First-principles data

1. BRu6ScTi in P4/nmm: SevenNet-0 (machine-learned potential) volume of the unit cell (18 atoms) 255.2 Å³, volume per atom 14.18 Å³
2. Ge6PbSi5 in Cm: MACE-MPA-0 (machine-learned potential) conventional cell volume (Z = 2) 553.0 Å³, volume per atom 23.04 Å³
3. Ba2K3O6U in C2/m: r2SCAN+U unit cell volume 463.7 Å³, number of formula units Z 2
4. Na3As-type Na3Sb: DFT-LDA volume of the unit cell (8 atoms) 218.0 Å³